Sr3La(CN2)2F5 (No. 8)
functional: DFT (r2SCAN)
refractive indices for light polarised (at θ = 75° from z and φ = 180° from x): 1.659
refractive indices for light polarised (at θ = 15° from z and φ = 0° from x): 1.719
refractive indices for light polarised (along b): 1.864

Zn2Ge2As3P (C2)
functional: DFT (r2SCAN)
refractive indices for light polarised (along b): 3.523
refractive indices for light polarised (at θ = 10° from z and φ = 180° from x): 3.523
refractive indices for light polarised (at θ = 80° from z and φ = 0° from x): 3.595